{"compound": "hexagonal YRh2B", "space_group": "P6_222", "method": "r²SCAN", "Re ε_r at 633 nm wavelength": 5.5, "imaginary part of the dielectric function at 633 nm": 24}
{"compound": "Cr2TiO5", "space_group": "Cmcm", "method": "r2SCAN+U", "main component V_zz of the EFG tensor at Cr [×10²¹ V/m²]": 1.58, "η of the EFG at Cr": 0.77, "magnitude of the Cr quadrupole coupling constant [MHz]": 5.73, "highest nuclear quadrupole resonance frequency of chromium [MHz]": 3.14, "main component V_zz of the EFG tensor at Ti [×10²¹ V/m²]": 3.15, "η of the EFG at Ti": 0.59}